Calculated properties

Compound	System	Method	Absolute Seebeck coefficient S(T = 300 K) at doping level N = 1e+18 cm⁻³ [μV K⁻¹]	Absolute Seebeck coefficient S(T = 300 K) at doping level N = 1e+19 cm⁻³ [μV K⁻¹]	Absolute Seebeck coefficient S(T = 300 K) at doping level N = 1e+20 cm⁻³ [μV K⁻¹]	Absolute Seebeck coefficient S(T = 300 K) at doping level N = 1e+21 cm⁻³ [μV K⁻¹]
ZnGa2O4 spinel	positive charge carriers (holes)	r²SCAN with spin–orbit coupling	795	597	399	203